First-principles data

Task: estimate the r²SCAN result for Tl3PO4 (P63).
Answer: constant-volume specific heat capacity at 298 K 0.220 J g⁻¹ K⁻¹